DFT results

Within r²SCAN, LiTlZrF₆ (P312, No. 149) ((0001) in-plane biaxial strain of -1.5%) is found to have a lowest q = 0 optical phonon frequency ν_opt (minus sign if imaginary) of 49.38 cm-1, a direction-averaged optical dielectric constant of 2.313, a long-wavelength refractive index n∞ averaged over polarisation directions of 1.521 and a signed birefringence (nε − nω) of 0.027. C40 VSi₂ was studied in MACE-MPA-0 (machine-learned potential), where its lowest q = 0 optical phonon frequency ν_opt (minus sign if imaginary) equals 183.8 cm-1. Sn₆SeTe₅ (C2/m, No. 12) was studied in r²SCAN, where its lowest q = 0 optical phonon frequency ν_opt (minus sign if imaginary) equals -58.57 cm-1. Within SOGGA, Li₆PO₅F (F-43m, No. 216) is found to have a lowest q = 0 optical phonon frequency ν_opt (minus sign if imaginary) of -195.6 cm-1, a direction-averaged optical dielectric constant of 2.482, a long-wavelength refractive index n∞ averaged over polarisation directions of 1.575 and a signed birefringence (nε − nω) of 0.000. Within r²SCAN, Cd3HgZn2Te6 (P3m1) (at 1 GPa) is found to have a lowest q = 0 optical phonon frequency ν_opt (minus sign if imaginary) of 16.12 cm-1. Within BLYP, NbAs (I4₁md, No. 109) is found to have a lowest q = 0 optical phonon frequency ν_opt (minus sign if imaginary) of 133.5 cm-1. Cr₂IrAu₅ (I4/mmm, No. 139) was studied in GGA-PBEsol, where its lowest q = 0 optical phonon frequency ν_opt (minus sign if imaginary) equals 58.44 cm-1. Ti2CuPb (P4/mmm) was studied in r²SCAN, where its lowest q = 0 optical phonon frequency ν_opt (minus sign if imaginary) equals 98.46 cm-1. Ge2BiSbSe5 (Cm) (+0.5% uniaxial strain along [100]) was studied in GGA-PBEsol, where its lowest q = 0 optical phonon frequency ν_opt (minus sign if imaginary) equals -45.70 cm-1. XeF₄ (I4/m, No. 87) was studied in HSE06+D3, where its lowest q = 0 optical phonon frequency ν_opt (minus sign if imaginary) equals 101.3 cm-1. ordered Rb₀.₈K₀.₂H (R-3m, No. 166) ((0001) in-plane biaxial strain of -3%) was studied in r²SCAN, where its lowest q = 0 optical phonon frequency ν_opt (minus sign if imaginary) equals 34.75 cm-1, its direction-averaged optical dielectric constant equals 2.669, its long-wavelength refractive index n∞ averaged over polarisation directions equals 1.634 and its signed birefringence (nε − nω) equals 0.005. PbRuTeO₆ (P312, No. 149) (at a pressure of 5 GPa) was studied in vdW-DF2, where its lowest q = 0 optical phonon frequency ν_opt (minus sign if imaginary) equals 93.50 cm-1. Within PET-OMat-S (machine-learned potential), Cs₂Na₃LiAsP (Pm, No. 6) is found to have a lowest q = 0 optical phonon frequency ν_opt (minus sign if imaginary) of 34.84 cm-1. TiMn2Fe5 (I4/mmm) was studied in SevenNet-l3i5 (machine-learned potential), where its lowest q = 0 optical phonon frequency ν_opt (minus sign if imaginary) equals 93.63 cm-1. LaCoAl₅ (P4/mmm, No. 123) (at a pressure of 1.5 GPa) was studied in GGA-PBEsol, where its lowest q = 0 optical phonon frequency ν_opt (minus sign if imaginary) equals 145.4 cm-1. Ba₂ZnAl (R3m, No. 160) was studied in HSE06, where its lowest q = 0 optical phonon frequency ν_opt (minus sign if imaginary) equals 46.91 cm-1. Y₂ZnGeN₄ (I-4, No. 82) was studied in PET-OMAD-S (machine-learned potential), where its lowest q = 0 optical phonon frequency ν_opt (minus sign if imaginary) equals 128.8 cm-1. Ba₄MgAl (P4/mmm, No. 123) (at the lattice parameters of Ba₄MgIn) was studied in HISS, where its lowest q = 0 optical phonon frequency ν_opt (minus sign if imaginary) equals 26.07 cm-1. ScAgCuIn (F-43m, No. 216) was studied in HISS, where its lowest q = 0 optical phonon frequency ν_opt (minus sign if imaginary) equals 106.5 cm-1. Within GGA-PBEsol, Na₂SnF₆ (P-31m, No. 162) (at the lattice parameters of Na₂TiF₆) is found to have a lowest q = 0 optical phonon frequency ν_opt (minus sign if imaginary) of 50.23 cm-1, a direction-averaged optical dielectric constant of 2.075, a long-wavelength refractive index n∞ averaged over polarisation directions of 1.441 and a signed birefringence (nε − nω) of -0.001. gamma-TaNO was studied in GGA-PBEsol, where its lowest q = 0 optical phonon frequency ν_opt (minus sign if imaginary) equals 69.62 cm-1, its average κL at room temperature equals 7.969 W/(m K) and its mean phonon thermal conductivity κph at room temperature, excluding phonon-isotope scattering equals 7.971 W/(m K). Within WC, LaO₂ (C2/m, No. 12) is found to have a lowest q = 0 optical phonon frequency ν_opt (minus sign if imaginary) of 102.5 cm-1. Within GGA-PBEsol, A15 Cr₃Ge ((111) in-plane biaxial strain of -3%) is found to have a lowest q = 0 optical phonon frequency ν_opt (minus sign if imaginary) of 167.9 cm-1. Ti₄Fe (I4/m, No. 87) ((001) in-plane biaxial strain of +0.8%) was studied in r²SCAN, where its lowest q = 0 optical phonon frequency ν_opt (minus sign if imaginary) equals 81.83 cm-1.